Computed values

When Rb2TaBr4Cl2 (C2/m) is calculated with r²SCAN+rVV10, the Ta-projected spin moment magnitude from a calculation with spin-orbit coupling is 0.52 Bohr magnetons. When yttrium borate (Ama2) is calculated with r²SCAN, the formation energy relative to the convex hull is 86 meV/atom, the cohesive energy E_c is 7.06 eV/atom and the density ρ is 4.15 g/cm³. We ran r²SCAN with HSE06 band edges on RhO2 on Ge(001) (remark: this method failed its lab check) and found that its n-type barrier height is 0.73 eV. When TaPtZnO6 (P42nm) is calculated with r²SCAN, the 11 component of the elastic stiffness tensor in Voigt notation is 235 GPa, the 12 component of the elastic stiffness tensor in Voigt notation is 185 GPa, the 13 component of the elastic stiffness tensor in Voigt notation is 159 GPa, the 33 component of the elastic stiffness tensor in Voigt notation is 386 GPa, the 44 component of the elastic stiffness tensor in Voigt notation is 71.1 GPa and the 66 component of the elastic stiffness tensor in Voigt notation is 158 GPa. When a-Ti0.88Bi0.12O1.94 is calculated with r²SCAN+rVV10 (remark: a learned potential made the glass), the Cahill-Pohl lower limit to the thermal conductivity at room temperature is 1.1 W/(m K), the Cahill-Pohl minimum thermal conductivity at high temperature is 1.2 W/(m K), the longitudinal sound velocity is 5.67 km/s and the shear-wave velocity V_S is 2.92 km/s. We ran HSE06 on Ga4SnSb2Se (I-42m) and found that its calculated minimum direct energy gap is 0.66 eV. When the hexagonal Zr(0001)/tetragonal BiOCl(001) interface is calculated with r²SCAN+rVV10 with HSE06 band edges (remark: this method failed a lab check: a barrier's change between two metals on one substrate), the p-type barrier height is 1.85 eV. We ran r²SCAN+rVV10 on NpIn2Cl8 (C2/m) and found that its calculated E_gap is 1.38 eV.